formula  symmetry  theory  net magnetic moment [μB per formula unit]
HfCs₂Sb₂  Ibam  r²SCAN+rVV10  0.00